Computed values

Within r2SCAN, CaCu2O2 (No. 141) is found to have a calculated band gap of 1.72 eV.

Experiment gives As (amorphous) at ambient pressure a band gap of 1.18 eV (300 K). Within LDA+SOC, gray As (R-3m) (at 1 GPa) is found to have a calculated band gap of 0.00 eV.